Calculated properties

[PBEsol] W2Ru5Cu (Amm2, orthorhombic): cell volume V = 218.3 Å³, number of formula units Z = 2
[PBEsol] KPbGeO3F (P-6m2, hexagonal): cell volume V = 134.0 Å³, number of atoms in the cell = 7, volume per atom = 19.15 Å³
[r2SCAN] La2GdSbO7 (Imma, orthorhombic): cell volume V = 653.0 Å³, number of atoms in the cell = 44
[PBE] SrZnOTe (Cmcm, orthorhombic): cell volume V = 360.2 Å³, number of formula units Z = 4
[r2SCANh] La8PdTa6WO32 (P1, triclinic): cell volume V (48 atoms) = 649.0 Å³
[BLYP] KNi2Se2 (I4/mmm, tetragonal): cell volume V (Z = 2) = 219.7 Å³
[r2SCAN+rVV10] KNaSO4 (P3m1, trigonal): cell volume V (14 atoms) = 188.4 Å³
[PET-OMat-S (machine-learned potential)] Ru2ZrGe (P4/mmm): cell volume V (4 atoms) = 62.10 Å³